DFT results

crystal, symmetry, method, maximum root-mean-square z component of the instantaneous local moment in DMFT [μ_B], largest long-lived local moment along one axis in paramagnetic DMFT [μ_B], energy gap from paramagnetic DMFT [eV]
Rh3V2O10, No. 14, "PBEsol+DMFT at 600 K, paramagnetic", 1.41, 0.22, 0.0